hexagonal RbScTe₂ [P6₃/mmc], biaxial ε∥ = +1.6%, (0001) plane
functional: r2SCAN
remark: without LO-TO splitting
top zone-centre optical mode: 235 cm^-1

monoclinic Ti₂Bi₅O₁₂ [C2/m]
functional: r2SCAN
remark: without LO-TO splitting
top zone-centre optical mode: 647 cm^-1

omega-Nb [P6/mmm]
functional: GFN1-xTB (tight binding)
remark: without LO-TO splitting
top zone-centre optical mode: 142 cm^-1

trigonal Cd₃HgZn₂Te₆ [P3m1], at a pressure of 1 GPa
functional: Stillinger-Weber (force field)
remark: without LO-TO splitting
top zone-centre optical mode: 269 cm^-1

tetragonal Hg₃SeTe₂ [I-4m2], under uniaxial strain of -0.75% in the [100] direction
functional: Stillinger-Weber (force field)
remark: without LO-TO splitting
top zone-centre optical mode: 203 cm^-1

Sr2LaTaSe6 [R-3], on the lattice of Ba2LaTaSe6
functional: r2SCAN
remark: without LO-TO splitting
top zone-centre optical mode: 233 cm^-1

trigonal NbMoSeTe₃ [P3m1]
functional: rVV10
remark: without LO-TO splitting
top zone-centre optical mode: 265 cm^-1

rhombohedral SbAt₃ [R-3]
functional: r2SCAN+D3(BJ)
remark: without LO-TO splitting
top zone-centre optical mode: 149 cm^-1

In4Al2NSb5 [Pm]
functional: MACE-MPA-0 (machine-learned potential)
remark: without LO-TO splitting
top zone-centre optical mode: 430 cm^-1

HfSnS2Te2 [P3m1]
functional: rVV10
remark: without LO-TO splitting
top zone-centre optical mode: 309 cm^-1

delta-AuSn [P63/mmc]
functional: r2SCAN
remark: without LO-TO splitting
top zone-centre optical mode: 155 cm^-1

trigonal TlHgRhI₆ [P312]
functional: PBEsol
remark: without LO-TO splitting
top zone-centre optical mode: 205 cm^-1

tetragonal Ca₂FeO₃Cl [P4/nmm]
functional: r2SCAN+U
remark: has imaginary modes; without LO-TO splitting
top zone-centre optical mode: 697 cm^-1

orthorhombic ordered AlP₀.₂₅As₀.₇₅ [Amm2], at a pressure of 6 GPa
functional: r2SCAN
remark: without LO-TO splitting
top zone-centre optical mode: 444 cm^-1

MgGa2Te4 [I-4]
functional: r2SCAN+rVV10
remark: without LO-TO splitting
top zone-centre optical mode: 260 cm^-1

hexagonal Al₃BC₃ [P6₃/mmc]
functional: r2SCAN
remark: without LO-TO splitting
top zone-centre optical mode: 1658 cm^-1

SrRhGe3 [I4mm]
functional: PBEsol
remark: without LO-TO splitting
top zone-centre optical mode: 247 cm^-1

tetragonal Li₂InBS₄ [I-4]
functional: PBEsol
remark: without LO-TO splitting
top zone-centre optical mode: 632 cm^-1

trigonal ordered Mg₀.₁₂₅Cd₀.₅Hg₀.₃₇₅S [P3m1]
functional: PET-MAD-S 1.6+D3(BJ) (machine-learned potential)
remark: without LO-TO splitting
top zone-centre optical mode: 360 cm^-1

orthorhombic KAgO₂ [Pmmm]
functional: PBEsol
remark: without LO-TO splitting
top zone-centre optical mode: 574 cm^-1

rhombohedral LaScO₃ [R-3c], keeping the LaAlO₃ lattice
functional: PBEsol
remark: without LO-TO splitting
top zone-centre optical mode: 921 cm^-1

tetragonal Cu₂AlBS₄ [I-4]
functional: HSEsol
remark: without LO-TO splitting
top zone-centre optical mode: 653 cm^-1

orthorhombic CsCaI₃ [Cmcm]
functional: r2SCAN
remark: without LO-TO splitting
top zone-centre optical mode: 184 cm^-1

tetragonal NaLaHfO₄ [P4/nmm]
functional: PBEsol
remark: without LO-TO splitting
top zone-centre optical mode: 769 cm^-1